Computed values

* rhombohedral O3PbZr (R3c): DFT-PBEsol total magnetic moment 0.00 μB per formula unit
* Li3SiTl (R3m): DFT-r2SCAN net magnetic moment 0.00 μB per formula unit
* Ge2MgNi2 (I4/mmm): DFT-r2SCAN magnetic moment 0.00 μB/formula unit
* TiMn2Ga5 (I4/mmm): DFT (LDA) total spin moment 4.89 μB/formula unit